{"formula": "hambergite (Be₂(BO₃)(OH))", "case": "conduction-band electrons", "xc": "HSE06 with spin–orbit coupling", "S (300 K, doping 1e+18 cm⁻³) [uV/K]": -418, "S (300 K, doping 1e+19 cm⁻³) [uV/K]": -224, "S (300 K, doping 1e+20 cm⁻³) [uV/K]": -68}
{"formula": "MgS₂", "sg": "#205", "case": "conduction-band electrons", "xc": "r²SCAN with spin–orbit coupling", "S (300 K, doping 1e+18 cm⁻³) [uV/K]": -664, "S (300 K, doping 1e+19 cm⁻³) [uV/K]": -466, "S (300 K, doping 1e+20 cm⁻³) [uV/K]": -272, "S (300 K, doping 1e+21 cm⁻³) [uV/K]": -107}
{"formula": "BiTa3O9", "sg": "P21/m", "case": "holes", "xc": "HSE06 with spin–orbit coupling", "S (300 K, doping 1e+18 cm⁻³) [uV/K]": 638, "S (300 K, doping 1e+19 cm⁻³) [uV/K]": 441, "S (300 K, doping 1e+20 cm⁻³) [uV/K]": 247, "S (300 K, doping 1e+21 cm⁻³) [uV/K]": 85}
{"formula": "bismuth platinate", "sg": "#227", "case": "conduction-band electrons", "xc": "HSE06 with spin–orbit coupling", "S (300 K, doping 1e+18 cm⁻³) [uV/K]": -742, "S (300 K, doping 1e+19 cm⁻³) [uV/K]": -544, "S (300 K, doping 1e+20 cm⁻³) [uV/K]": -347, "S (300 K, doping 1e+21 cm⁻³) [uV/K]": -163}
{"formula": "brannerite-type magnesium metavanadate", "case": "conduction-band electrons", "xc": "HSE06 with spin–orbit coupling", "S (300 K, doping 1e+18 cm⁻³) [uV/K]": -757, "S (300 K, doping 1e+19 cm⁻³) [uV/K]": -559, "S (300 K, doping 1e+20 cm⁻³) [uV/K]": -361, "S (300 K, doping 1e+21 cm⁻³) [uV/K]": -172}
{"formula": "Sr₆CaSn(BO₃)₆", "sg": "#148", "case": "mobile holes (h⁺)", "xc": "r²SCAN with spin–orbit coupling", "remark": "The holes are so heavy that they may hop rather than move in bands, which the calculation assumes", "S (300 K, doping 1e+18 cm⁻³) [uV/K]": 791, "S (300 K, doping 1e+19 cm⁻³) [uV/K]": 593, "S (300 K, doping 1e+20 cm⁻³) [uV/K]": 395, "S (300 K, doping 1e+21 cm⁻³) [uV/K]": 199}
{"formula": "CaAg₂O₄", "sg": "#88", "case": "mobile holes (h⁺)", "xc": "r²SCAN with spin–orbit coupling", "remark": "The undoped crystal's own electrons and holes change the coefficient by 10 μV/K or more up to 10¹⁸ per cm³ at 900 K, and the second set's often at heavier doping and lower temperature too. Those values hang on the gap, and on giving electrons and holes the same relaxation time. r2SCAN usually makes a gap too narrow. HSE06 gives these bands a gap of 2.48 eV", "S (300 K, doping 1e+18 cm⁻³) [uV/K]": 786, "S (300 K, doping 1e+19 cm⁻³) [uV/K]": 588, "S (300 K, doping 1e+20 cm⁻³) [uV/K]": 389, "S (300 K, doping 1e+21 cm⁻³) [uV/K]": 189}
{"formula": "Al₈C₃N₄", "sg": "#166", "case": "mobile holes (h⁺)", "xc": "HSE06 with spin–orbit coupling", "S (300 K, doping 1e+18 cm⁻³) [uV/K]": -4, "S (300 K, doping 1e+19 cm⁻³) [uV/K]": -4, "S (300 K, doping 1e+20 cm⁻³) [uV/K]": -4, "S (300 K, doping 1e+21 cm⁻³) [uV/K]": -5}
{"formula": "Ag3NbSe2S2", "sg": "Cmm2", "case": "holes", "xc": "HSE06 with spin–orbit coupling", "S (300 K, doping 1e+18 cm⁻³) [uV/K]": 477, "S (300 K, doping 1e+19 cm⁻³) [uV/K]": 287, "S (300 K, doping 1e+20 cm⁻³) [uV/K]": 148, "S (300 K, doping 1e+21 cm⁻³) [uV/K]": 70}
{"formula": "double perovskite lanthanum magnesium titanate", "case": "mobile holes (h⁺)", "xc": "HSE06 with spin–orbit coupling", "S (300 K, doping 1e+18 cm⁻³) [uV/K]": 625, "S (300 K, doping 1e+19 cm⁻³) [uV/K]": 428, "S (300 K, doping 1e+20 cm⁻³) [uV/K]": 244, "S (300 K, doping 1e+21 cm⁻³) [uV/K]": 118}
{"formula": "KCuHfS₃", "sg": "#63", "case": "conduction-band electrons", "xc": "r²SCAN with spin–orbit coupling", "remark": "The undoped crystal's own electrons and holes change the coefficient by 10 μV/K or more up to 10¹⁸ per cm³ at 900 K, and the second set's often at heavier doping and lower temperature too. Those values hang on the gap, and on giving electrons and holes the same relaxation time. r2SCAN usually makes a gap too narrow. HSE06 gives these bands a gap of 1.64 eV", "S (300 K, doping 1e+18 cm⁻³) [uV/K]": -604, "S (300 K, doping 1e+19 cm⁻³) [uV/K]": -407, "S (300 K, doping 1e+20 cm⁻³) [uV/K]": -218, "S (300 K, doping 1e+21 cm⁻³) [uV/K]": -66}
{"formula": "BaAgTeF", "sg": "#129", "case": "mobile holes (h⁺)", "xc": "HSE06 with spin–orbit coupling", "S (300 K, doping 1e+18 cm⁻³) [uV/K]": 483, "S (300 K, doping 1e+19 cm⁻³) [uV/K]": 286, "S (300 K, doping 1e+20 cm⁻³) [uV/K]": 101, "S (300 K, doping 1e+21 cm⁻³) [uV/K]": 28}
{"formula": "La₃SnO₆", "sg": "#148", "case": "mobile holes (h⁺)", "xc": "HSE06 with spin–orbit coupling", "remark": "The holes are so heavy that they may hop rather than move in bands, which the calculation assumes", "S (300 K, doping 1e+18 cm⁻³) [uV/K]": 732, "S (300 K, doping 1e+19 cm⁻³) [uV/K]": 533, "S (300 K, doping 1e+20 cm⁻³) [uV/K]": 334, "S (300 K, doping 1e+21 cm⁻³) [uV/K]": 129}
{"formula": "TiP-type hafnium phosphide", "case": "mobile holes (h⁺)", "xc": "r²SCAN with spin–orbit coupling", "remark": "The undoped crystal's own electrons and holes change the coefficient by 10 μV/K or more up to 10²¹ per cm³ at 300 K, up to 10²¹ at 600 K and up to 10²¹ at 900 K, and the second set's often at heavier doping and lower temperature too. Those values, of which some even have their sign reversed, hang on the overlap, and on giving electrons and holes the same relaxation time. r2SCAN can close a real gap", "S (300 K, doping 1e+20 cm⁻³) [uV/K]": -17, "S (300 K, doping 1e+21 cm⁻³) [uV/K]": -12}
{"formula": "copper(I) dicyanamide", "sg": "#63", "case": "mobile holes (h⁺)", "xc": "HSE06 with spin–orbit coupling", "S (300 K, doping 1e+18 cm⁻³) [uV/K]": 676, "S (300 K, doping 1e+19 cm⁻³) [uV/K]": 478, "S (300 K, doping 1e+20 cm⁻³) [uV/K]": 280, "S (300 K, doping 1e+21 cm⁻³) [uV/K]": 99}
{"formula": "Sr₂InTaO₆", "sg": "#14", "case": "conduction-band electrons", "xc": "r²SCAN with spin–orbit coupling", "S (300 K, doping 1e+18 cm⁻³) [uV/K]": -518, "S (300 K, doping 1e+19 cm⁻³) [uV/K]": -325, "S (300 K, doping 1e+20 cm⁻³) [uV/K]": -159, "S (300 K, doping 1e+21 cm⁻³) [uV/K]": -54}